Q: What does r2SCAN give for Zr9Mo4Ni in P63/mmc?
A: The total magnetic moment per formula unit is 0.00 μB.

Q: What does r2SCAN give for Os2TaAl in #225?
A: The total magnetic moment per formula unit is 0.00 μB.

Task: estimate the r2SCAN+D4 result for LiCrGe2O6 in P21/c (remark: in its own antiferromagnetic order).
Answer: total magnetic moment per formula unit 0.00 μB

Task: estimate the r2SCAN result for Sc3MgAl7Ge in #47.
Answer: total magnetic moment per formula unit 0.00 μB